Mg2GaAl2 (P2/m) by HSE06 -> cell volume (Z = 1) 94.21 Å³, volume per atom 18.84 Å³
SnH₃BrClF (Pnma, #62) by rVV10 -> cell volume 565.1 Å³, number of atoms in the cell 28
CrGeMoO₆ (P4₂nm, #102) by r²SCAN+U -> cell volume 182.3 Å³, number of atoms in the cell 18
ZnFrAs (P6̄m2, #187) by PET-MAD-S 1.6 (machine-learned potential) -> cell volume 96.52 Å³, number of formula units Z 1, volume per atom 32.17 Å³
CdCsSb (P4/nmm, #129) by r2SCAN -> cell volume (6 atoms) 222.8 Å³
Bi₆Ca₄O₁₃ (Amm2, #38) by r2SCAN -> cell volume 749.8 Å³, number of atoms in the cell 46
SnSi₃ (P3m1, #156) by SevenNet-0 (machine-learned potential) -> cell volume 94.23 Å³, number of atoms in the cell 4
CO₂ (C2/c, #15) by LDA -> cell volume 146.8 Å³, number of atoms in the cell 12
PtCaSi₂ (Cmcm, #63) by r2SCAN -> cell volume 297.4 Å³, number of atoms in the cell 16
PdBaTe (P6̄m2, #187) by vdW-DF3-opt1 -> cell volume 86.38 Å³, number of formula units Z 1
PtRh₂Sc₃ (P4/mmm, #123) by HSE06 (remark: doubtful: the k-mesh, or the interpolation on it, may be too coarse) -> cell volume (Z = 1) 101.4 Å³
Ta3Nb4VC5N3 (Cm) by PBEsol -> cell volume 345.3 Å³, number of formula units Z 2